Simulation summary

Q: What does r2SCAN meta-GGA give for Co₃In₂O₈ [No. 12]?
A: The E_f is -1.47 eV atom⁻¹.